First-principles data

Li2O (111) with a Pd7Se2 (100) overlayer
functional: r2SCAN+rVV10
remark: this method failed a lab check: work of separation
work per unit area to separate the interface into two free surfaces: 0.83 J/m2

SiSe2 (110) with an InGaZnO4 (11-20) overlayer
functional: r2SCAN+rVV10
work per unit area to separate the interface into two free surfaces: 0.31 J/m2
shortest nearest-neighbor distance across the interface: 2.90 Å
interface dipole: 0.47 eV

ErAuSn (100) with an AuSn4 (010) overlayer
functional: r2SCAN+rVV10
remark: this method failed a lab check: work of separation
work per unit area to separate the interface into two free surfaces: 1.69 J/m2

ZnF2 (100) with a ScF3 (110) overlayer
functional: r2SCAN+rVV10
work per unit area to separate the interface into two free surfaces: 1.13 J/m2
shortest nearest-neighbor distance across the interface: 1.91 Å
interface dipole: 0.80 eV

ZrMo2O8 (001) with a TiAl3 (001) overlayer
functional: r2SCAN+rVV10
remark: this method failed a lab check: work of separation
work per unit area to separate the interface into two free surfaces: 2.71 J/m2

Ir4Si5 (001) with a LuPd (100) overlayer
functional: r2SCAN+rVV10
work per unit area to separate the interface into two free surfaces: 3.37 J/m2
shortest nearest-neighbor distance across the interface: 2.56 Å
junction contact potential: -0.68 eV

P-43m Cu3NbS4(110) on F-43m CdSe(110)
functional: r2SCAN+rVV10
work per unit area to separate the interface into two free surfaces: 0.615 J/m2
shortest nearest-neighbor distance across the interface: 2.30 Å
interface dipole: 0.153 eV

RbLaO2 (10-14) with a Mg2Ge (110) overlayer
functional: r2SCAN+rVV10
work per unit area to separate the interface into two free surfaces: 0.839 J/m2
shortest nearest-neighbor distance across the interface: 1.95 Å
interface dipole: 2.74 eV

Mg2NF (001) with a CuAu3 (100) overlayer
functional: r2SCAN+rVV10
remark: this method failed a lab check: work of separation
work per unit area to separate the interface into two free surfaces: 1.67 J/m2

SrTiO3 (100) with a PrOCl (001) overlayer
functional: r2SCAN+rVV10
work per unit area to separate the interface into two free surfaces: 0.592 J/m2
shortest nearest-neighbor distance across the interface: 2.68 Å
interface dipole: -0.944 eV

P63/mmc InGaO3(11-20) on Pa-3 RuSe2(100)
functional: r2SCAN+rVV10
work per unit area to separate the interface into two free surfaces: 0.963 J/m2
shortest nearest-neighbor distance across the interface: 2.20 Å
interface dipole: 0.0124 eV

HfS2 (0001) with a ZrSe2 (0001) overlayer
functional: r2SCAN+rVV10
work per unit area to separate the interface into two free surfaces: 0.33 J/m2
shortest nearest-neighbor distance across the interface: 3.66 Å
interface dipole: 0.07 eV

Sr3SiO (100) with a MnBi (10-10) overlayer
functional: r2SCAN+rVV10
remark: this method failed a lab check: work of separation
work per unit area to separate the interface into two free surfaces: 0.86 J/m2

SrWO4 (101) with a CaSb2O6 (10-11) overlayer
functional: r2SCAN+rVV10
work per unit area to separate the interface into two free surfaces: 1.21 J/m2
shortest nearest-neighbor distance across the interface: 2.05 Å
interface dipole: 1.50 eV

InF3 (10-14) with a β-W (100) overlayer
functional: r2SCAN+rVV10
remark: this method failed a lab check: work of separation
work per unit area to separate the interface into two free surfaces: 2.39 J/m2

cubic C (100) with a MoP (10-10) overlayer
functional: r2SCAN+rVV10
remark: this method failed a lab check: work of separation
work per unit area to separate the interface into two free surfaces: 2.48 J/m2